DFT results

BiAlO4 (#65) by r²SCAN → mean Bi Bader volume 12.0 Å3, mean Al Bader volume 3.4 Å3, mean O Bader volume 12.9 Å3
Sc2CoP (Amm2) by r²SCAN → atomic volume 16.7 Å³/atom
SrBi2S4 (#63) by rev-vdW-DF2 → atomic volume 26.2 Å³/atom
SrFe2P4 (I4/mmm), Se substituting for P, 1 in 16 by r²SCAN+rVV10 → electronic density of states near the Fermi level (within about 0.4 eV) 0.521 states/eV per atom